Calculated properties

compound, symmetry, case, functional, calculated energy band gap [eV]
TlAg2OsCl8, P-1, -, HSE, 0.4
Gd(BF4)3, P6_3/m, -, r²SCAN, 5.5
LaCoH6, R-3m, -, MS2, 2.5
CdSnO2, I-42d, on the lattice of CdZnO2, HSE, 0.0
ScNiPt3Au, R3m, -, DFT-LDA, 0.0
C9H8N2S, P4_3, -, HSE, 3.6
Sb2Se, P-3m1, -, HSE, 0.0
rock-salt magnesium sulphide, Fm-3m, -, HSE, 3.8
PaRu2Au, P4/mmm, -, HSE, 0.0
BaMn6O12, C2/m, -, r²SCAN+U, 0.9
Fe3Ni7, C2/m, -, HSE, 0.0
AgCu3I4, Pmn2_1, -, HSE, 2.5